{"compound": "Ti₅Al₂C₃(0001) [R3̄m] on a ScAlN₂(010) [Pmc2₁] [wurtzite (10-10)] substrate", "method": "r²SCAN+rVV10", "remark": "this method failed a lab check: work of separation", "work of separation per unit area [J m-2]": 2.32}
{"compound": "cubic Zn₄B₆O₁₂S", "space_group": "I4̄3m", "method": "r²SCAN", "wavenumber ν̃ of the most intense IR line [1/cm]": 882, "band strength A of the most intense IR absorption [km/mol]": 12794, "total intensity of the IR-active modes [km/mol]": 20296, "highest LO frequency of the IR-active modes [1/cm]": 1150}
{"compound": "SrSi2B2O8", "space_group": "Pnma", "system": "electrons", "method": "HSE06 + spin-orbit coupling", "thermoelectric power (TEP) at 900 K with doping of 1e+18 per cubic centimetre [μV K⁻¹]": -553, "thermoelectric power (TEP) at 900 K with doping of 1e+19 per cubic centimetre [μV K⁻¹]": -356, "thermoelectric power (TEP) at 900 K with doping of 1e+20 per cubic centimetre [μV K⁻¹]": -171}
{"compound": "tetragonal ZrRh₂Li", "space_group": "P4/mmm", "system": "+1.2% shear deformation between [110] and [001]", "method": "TPSS", "mean density of states in a window of roughly ±0.2 eV centred on E_F [states/eV per atom]": 0.459, "Fermi velocity averaged over the Fermi surface [10⁵ m/s]": 5.031, "elastic strain energy [meV atom⁻¹]": 0.489, "shearing stress [GPa]": 0.873}
{"compound": "Hf2GeN", "space_group": "P63/mmc", "system": "-2.4% biaxial strain in the (0001) plane", "method": "r²SCAN", "remark": "without LO-TO splitting", "highest optical phonon frequency at Γ [1/cm]": 548}
{"compound": "wurtzite ZnSe", "space_group": "P63mc", "system": "-3% biaxial strain in the (10-10) plane", "method": "r²SCAN", "min. optical phonon freq. at Γ (imag. as negative) [1/cm]": 48.99, "direction-averaged optical dielectric constant": 6.297, "long-wavelength index of refraction (isotropic average)": 2.509, "lab value": "unstrained ZnSe (F-43m): electronic permittivity = 5.7; unstrained ZnSe (zincblende, F-43m): refractive index = 2.43 (at 1400 nm, 300 K)"}
{"compound": "tetragonal Sr₂NF (strontium nitride fluoride)", "space_group": "I4₁/amd", "method": "r²SCAN", "valence-band hole effective mass within the ab plane [m0]": 0.73, "c-axis hole mass m_h,c [m0]": 12}
{"compound": "trigonal Li₂LaYCu₄P₄", "space_group": "P3̄m1", "system": "1/1 SL", "method": "AM05", "formation energy per atom [eV per atom]": -0.84}
{"compound": "Ag2SeO3", "space_group": "P21/c", "system": "O vacancy, site 4e at 0.31 0.22 0.81, in equilibrium with the phases into which the crystal would decompose", "method": "r²SCAN with HSE06 band edges", "remark": "further charges may be stable; From another starting structure this defect rearranged the whole cell, so a lower form exists, its energies are upper limits, and its levels may be wrong", "energy of defect formation with the Fermi level at the gap centre [eV]": 1.54}
{"compound": "tetragonal Mg₆CuZn", "space_group": "I4/mmm", "method": "r²SCAN", "V_zz at the Cu nucleus [×10²¹ V/m²]": 0.71, "η_Q(Cu)": 0.00, "absolute value of eQV_zz/h at the copper nucleus [MHz]": 3.78, "max. NQR freq. (Cu) [MHz]": 1.89, "V_zz at the Zn nucleus [×10²¹ V/m²]": 0.97, "η_Q(Zn)": 0.00}
{"compound": "triclinic C₁₄H₁₄Br₂N₆O", "space_group": "P1̄", "method": "r²SCAN+rVV10", "computed band gap [eV]": 3.00}
{"compound": "monoclinic Li₅Al₁₀Nb₃V₂N₂₀", "space_group": "P2₁", "method": "r²SCAN", "modulus of rigidity (G) [GPa]": 79, "elastic modulus [GPa]": 200}
{"compound": "orthorhombic Lu₂WO₆", "space_group": "P2₁2₁2₁", "system": "Cl_O, 4a position (0.18, 0.64, 0.82), optimal growth conditions for forming this defect", "method": "r²SCAN with HSE06 band edges", "energy of defect formation with the Fermi level at the gap centre [eV]": 0.36}
{"compound": "double perovskite NaLa₂IrO₆", "system": "T = 600 K", "method": "r²SCAN", "frequency ω at which the normalized cumulative κ_L of 100 nm grains reaches 50% [1/cm]": 55, "frequency ω at which the normalized cumulative κ_L of 100 nm grains reaches 90% [1/cm]": 180}
{"compound": "La2NpZrN4", "space_group": "P2/m", "method": "r²SCAN", "Zr–N nearest-neighbor distance [angstrom]": 2.29, "Np–N nearest-neighbor distance [angstrom]": 2.39, "La–N nearest-neighbor distance [angstrom]": 2.61}
{"compound": "hexagonal Na₂SeS", "space_group": "P6̄m2", "method": "r²SCAN", "m_e* (∥ ab) [m0]": 0.62, "electron effective mass m_e* along the c direction [m0]": 0.36}